DFT results

Q: What does r²SCAN give for ZrCu2Zn (P63/mmc)?
A: The interband contribution to ε$_2$ at 0.5 eV is 48, the interband contribution to ε$_2$ at 0.75 eV is 33, the interband contribution to ε$_2$ at 1 eV is 24, the interband contribution to ε$_2$ at 1.25 eV is 18, the interband contribution to ε$_2$ at 1.5 eV is 15 and the interband contribution to ε$_2$ at 2 eV is 15.

Task: estimate the r²SCAN result for Ca4PdZn3 (Pmm2).
Answer: interband contribution to ε$_2$ at 0.5 eV 89, interband contribution to ε$_2$ at 0.75 eV 43, interband contribution to ε$_2$ at 1 eV 24, interband contribution to ε$_2$ at 1.25 eV 18, interband contribution to ε$_2$ at 1.5 eV 16 and interband contribution to ε$_2$ at 2 eV 9.0

Q: What does r²SCAN give for ScPdPt2 (P4/mmm)?
A: The interband contribution to ε$_2$ at 3 eV is 23 and the interband contribution to ε$_2$ at 5 eV is 7.9.

Q: What does r²SCAN give for CsCl-type ZrRu?
A: The interband contribution to ε$_2$ at 0.5 eV is 23, the interband contribution to ε$_2$ at 0.75 eV is 40, the interband contribution to ε$_2$ at 1 eV is 27, the interband contribution to ε$_2$ at 1.25 eV is 25, the interband contribution to ε$_2$ at 1.5 eV is 25 and the interband contribution to ε$_2$ at 2 eV is 22.